Calculated properties

Q: What does DFT-PBE give for orthorhombic ScCuOS (Pmm2, No. 25)?
A: The cell volume V is 60.05 Å³ and the number of atoms in the cell is 4.